Formula  Space group  Functional  Remark  Result
TiSHI  No. 160  r2SCAN+D3(BJ)  -  onset of strong absorption (10 per μm) 1.544 eV; reflectance at 589 nm 35.48 %; refractive index at 589 nm 3.859; extinction coefficient at 589 nm 0.561; refractive index at 193 nm 1.439; extinction coefficient at 193 nm 1.263
C14H20AuF12N2O2  No. 13  rVV10  without LO-TO splitting  highest zone-center phonon 3365 cm⁻¹
Pm-3m BaZrO3 (110) with an I41/amd Sn (100) overlayer  -  r2SCAN+rVV10  this method failed a lab check: work of separation  work of separation 0.791 J/m²
In6SnBi2  Amm2  r2SCAN+rVV10  -  volume 29.0 Å³ per atom